Calculated properties

| Crystal | Symmetry | Theory | Result |
|---|---|---|---|
| ordered Cd$_{0.75}$Zn$_{0.25}$O | P$\bar{4}$3m | r2SCAN+SOC | valence-band Δ$_{SO}$ 0.045 eV; spin-splitting energy ΔE (VB) 0.00 meV; spin splitting of the conduction band 0.00 meV |
| LiAgHgI$_4$ | I$\bar{4}$ | r2SCAN+SOC | valence-band Δ$_{SO}$ 0.75 eV; spin-splitting energy ΔE (VB) 0.00 meV; spin splitting of the conduction band 0.00 meV; spin-splitting coefficient α for conduction electrons 0.12 eV Å |